Within r2SCAN meta-GGA, Zn$_3$Ba$_2$Si [No. 69] is found to have a unit cell volume of 1329 Å³ and a number of formula units Z of 8. Within HISS, Al2In2PAsSb2 [Fmm2] is found to have a unit cell volume of 879.4 Å³ and a number of formula units Z of 4. Within GGA-PBE, In$_3$LuO$_6$ [No. 8] is found to have a conventional cell volume of 277.0 Å³ and a number of atoms in the cell of 20. BiCa$_2$K$_2$As [No. 99] was studied in r2SCAN meta-GGA, where its cell volume (6 atoms) equals 222.0 Å³. Within GGA-PBEsol, TlNiS [No. 12] is found to have a volume of the unit cell of 235.9 Å³ and a number of formula units Z of 4. Within GGA-PBE, CuBS2 [P21/c] is found to have a volume of the conventional unit cell (16 atoms) of 239.8 Å³. β-Be$_3$N$_2$ was studied in r²SCAN+D3(BJ)-ATM, where its conventional cell volume (Z = 2) equals 67.20 Å³ and its volume per atom equals 6.721 Å³. Within GGA-PBEsol, NbMo3Si3Ge [Pm] is found to have a unit cell volume of 120.4 Å³ and a number of formula units Z of 1. PdCo$_4$Fe$_5$ [No. 83] was studied in MACE-MPA-0 (machine-learned potential), where its volume of the unit cell (Z = 1) equals 121.4 Å³ and its volume per atom equals 12.14 Å³. HgZnSeTe [No. 156] was studied in MACE-MPA-0 (machine-learned potential), where its unit-cell volume equals 120.8 Å³ and its number of atoms in the cell equals 4. Within DFT-LDA, ZnCaAsCl [No. 166] is found to have a unit cell volume (hexagonal axes, 24 atoms) of 518.0 Å³. Within r2SCAN meta-GGA, Rh$_3$FeC [No. 221] is found to have a cell volume V of 64.00 Å³ and a number of atoms in the cell of 5.